crystal & symmetry & system & theory & result \\
\hline
Ca3Au4Ge2 & C2/m & - & r2SCAN & ε″ (interband, 3 eV) 8.5; ε″ (interband, 5 eV) 5.9 \\
Ba$_{2}$RhO$_{3}$F & P4/nmm, No. 129 & 300 K & r2SCAN & κ$_{L}$ 3.1 W/m·K; κ$_{L}$ (isotopically pure) 3.1 W/m·K; lattice thermal conductivity κ$_{L}$ for 100 nm grains 2.4 W/m·K; lattice thermal diffusivity (D$_{lat}$) 1.4 mm²/s; volumetric heat capacity at constant volume 2.25 MJ/(m³ K); C$_{v}$-weighted anharmonic phonon linewidth as % of frequency 3.3 \\
LaPd$_{5}$As$_{2}$ & Immm, No. 71 & - & r2SCAN & ε″ (interband, 0.5 eV) 69; ε″ (interband, 0.75 eV) 36; ε″ (interband, 1 eV) 27; ε″ (interband, 1.25 eV) 23; ε″ (interband, 1.5 eV) 18; ε″ (interband, 2 eV) 13 \\
V$_{2}$Au & C2/m, No. 12 & under uniaxial strain of -2.4% in the [001] direction & r2SCAN+SOC & atomic volume 14.5 Å³/atom \\
SrCa$_{3}$Rh & Pm, No. 6 & - & r2SCAN & magnetization 0.017 T; spin polarization at the Fermi level 6 % \\
Na$_{3}$AlAs$_{2}$ & Ibam, No. 72 & conduction-band electrons & HSE06 + SOC & Seebeck coefficient (1e+18 cm⁻³ doping, 300 K) -265 μV K⁻¹; Seebeck coefficient (1e+19 cm⁻³ doping, 300 K) -102 μV K⁻¹; Seebeck coefficient (1e+20 cm⁻³ doping, 300 K) -64 μV K⁻¹ \\
MnVO$_{4}$ & Cmcm, No. 63 & - & r2SCAN+U & maximum spin moment within an atomic sphere 3.28 μ_B; E(best non-AM order) − E(best AM order) -27 meV per magnetic atom \\
BiCrHfO$_{6}$ & P4$_{2}$nm, No. 102 & - & r2SCAN+U & AFM ordering temperature (T$_{N}$) 13 K; T$_{MF}$ 24 K; Curie-Weiss temperature θ$_{CW}$ -56 K; energy width of the spin-wave spectrum 5.0 meV; maximum magnon velocity v$_{max}$ 3.0 km/s; magnon velocity (minimum) 1.9 km/s \\
lead sulfide (111) covered by copper zinc silicon sulfide (010) & - & - & r2SCAN+rVV10 & work of separation per unit area 0.237 J/m²; shortest film–substrate distance 3.20 Å; interfacial dipole 0.111 eV \\
Ac2Zn6Si3 & P-62m & - & r2SCAN & N(E$_{F}$) including spin-orbit coupling 0.10 per eV per atom \\
GaAlTeS & P3m1 & - & r2SCAN+rVV10 & atomic volume 26.1 Å³/atom \\
PdCu2Zn8 & Imm2 & - & r2SCAN & ΔH$_{f}$ -0.13 eV atom⁻¹ \\